Simulation summary

HSE gives La2TiInO6 [R-3, #148] a frequency of the lowest Γ-point optical mode (negative values denote imaginary frequencies) of 25.11 1/cm.

DFT-LDA gives CsMg4SbBi2 [P4/mmm, #123] a frequency of the lowest Γ-point optical mode (negative values denote imaginary frequencies) of 44.03 1/cm.

r²SCAN predicts that InGaBAlP4 [Pm] has a frequency of the lowest Γ-point optical mode (negative values denote imaginary frequencies) of 67.44 1/cm.

optB86b-vdW gives Co2TaSi3 [P-4m2] a frequency of the lowest Γ-point optical mode (negative values denote imaginary frequencies) of 170.9 1/cm.